amorphous Sb55Te35Se10 | r2SCAN+rVV10 (remark: a learned potential made the glass; its conductivities tend to be high) | Cahill-Pohl minimum thermal conductivity at room temperature: 0.25 W/mK | high-temperature k_min from the Cahill model: 0.26 W/mK | longitudinal sound velocity v_l: 2.31 km/s | transverse speed of sound: 1.25 km/s
a-HfLaZrAlOxNy (Hf:La:Zr:Al = 49:21:17:13, O:N = 94:6) | r2SCAN+rVV10 (remark: a learned potential made the glass) | Cahill-Pohl minimum thermal conductivity at room temperature: 0.88 W/mK | high-temperature k_min from the Cahill model: 0.97 W/mK | longitudinal sound velocity v_l: 4.84 km/s | transverse speed of sound: 2.50 km/s
a-ZrAlOxNy (Zr:Al = 61:39, O:N = 56:44) | r2SCAN+rVV10 (remark: a learned potential made the glass) | Cahill-Pohl minimum thermal conductivity at room temperature: 1.2 W/mK | high-temperature k_min from the Cahill model: 1.4 W/mK | longitudinal sound velocity v_l: 6.59 km/s | transverse speed of sound: 3.40 km/s
a-In₀.₅₆Al₀.₂₄Zn₀.₂O₁.₄ | r2SCAN+rVV10 (remark: a learned potential made the glass) | Cahill-Pohl minimum thermal conductivity at room temperature: 0.99 W/mK | high-temperature k_min from the Cahill model: 1.1 W/mK | longitudinal sound velocity v_l: 5.41 km/s | transverse speed of sound: 2.72 km/s
a-Sn₀.₄₂Mg₀.₃Zr₀.₂Zn₀.₀₈O₁.₆₂ | r2SCAN+rVV10 (remark: a learned potential made the glass) | Cahill-Pohl minimum thermal conductivity at room temperature: 1.0 W/mK | high-temperature k_min from the Cahill model: 1.2 W/mK | longitudinal sound velocity v_l: 5.73 km/s | transverse speed of sound: 2.97 km/s